ZnMoTeO6 (P21212), electrons by HSE06 + spin-orbit coupling -> thermopower S with 1e+18 carriers/cm³ at 600 K -731 μV/K, thermopower S with 1e+19 carriers/cm³ at 600 K -533 μV/K, thermopower S with 1e+20 carriers/cm³ at 600 K -336 μV/K, thermopower S with 1e+21 carriers/cm³ at 600 K -154 μV/K